Simulation summary

[r²SCAN] As₂GeNi₈ [C2/m]: elastic constant (C44) = 66.9 GPa, elastic constant (C55) = 25.0 GPa, elastic constant (C66) = 61.8 GPa, elastic constant (C15) = -19.9 GPa, elastic constant (C25) = 28.1 GPa, elastic constant (C35) = 7.7 GPa
[r²SCAN] gold trifluoride [R3̄c]: highest phonon frequency = 532 cm-1, highest longitudinal phonon frequency at gamma = 532 cm-1, mean phonon frequency = 210 cm-1, Debye temperature of the mean phonon frequency = 403 K, widest phonon gap = 20 cm-1, zero point energy = 39.1 meV/atom
[HSE06] SrCaBiCmO₆ [P1̄]: theoretical least direct gap = 2.76 eV
[r2SCAN with HSE06 band edges] LaNb₇O₁₂ (lanthanum niobium oxide) [P2₁/c], Nb vacancy (V_{Nb}), site 4e at 0.16 0.13 0.62: zero phonon line (hole capture at charge -2) = 0.84 eV, relaxation energy (hole capture at charge -2) = 0.26 eV, mean phonon energy (hole capture at charge -2) = 52 meV, lower bound on the Huang Rhys factor (hole capture at charge -2) = 4.9, classical barrier to nonradiative capture (hole capture at charge -2) = 0.33 eV, emission peak if radiative (hole capture at charge -2) = 0.58 eV
[r2SCAN+rVV10] C₆H₆CuN₈O₄ [P2₁/c]: other spins edge below the valence band top = 0.55 eV, other spins edge above the conduction band bottom = 1.55 eV
[sX-LDA] ISeY [Pmmn]: theoretical smallest direct gap = 2.661 eV
[r2SCAN+U] CuCoPdO4 [Imma], at 600 K: median free path (heat carriers) = 38 nm, median speed (heat carriers) = 3.2 km/s, median lifetime (heat carriers) = 10 ps
[GFN1-xTB (tight binding)] Pb₃HgTe₄ (lead mercury telluride) [P4/mmm]: elastic constant C44 = 15.08 GPa, Poisson's ratio (Hill average) = 0.286, longitudinal speed of sound in a polycrystal = 3.954 km/s, transverse speed of sound in a polycrystal = 2.165 km/s, elastic Debye temperature = 232.4 K
[LAK] Li₃Se₂Te₂V [Cmm2]: theoretical band gap = 1.4 eV
[r2SCAN+rVV10] ZrAl₃₁Bi₁₆Sb₁₆ (zirconium aluminum bismuth antimonide) [C2], (101)-oriented surface: surface energy = 0.8 J/m2
[r2SCAN+rVV10] Ba₈SrSb₆ (barium strontium antimonide) [R3̄]: highest phonon frequency = 141 cm-1, highest longitudinal phonon frequency at gamma = 141 cm-1, mean phonon frequency = 79 cm-1, Debye temperature of the mean phonon frequency = 152 K, widest phonon gap = 0 cm-1, zero point energy = 14.8 meV/atom
[r2SCAN with HSE06 band edges] Ca₄MgN₆Si₂ [Fddd], Si vacancy (V_{Si}), in the growth that favours it most: formation energy with Fermi level at valence band top (charge +2) = 1.19 eV, formation energy with Fermi level at valence band top (charge +1) = 2.40 eV, formation energy with Fermi level at valence band top (charge 0) = 3.98 eV, formation energy with Fermi level at valence band top (charge -1) = 5.92 eV, formation energy with Fermi level at valence band top (charge -2) = 8.03 eV, formation energy with Fermi level at valence band top (charge -3) = 10.22 eV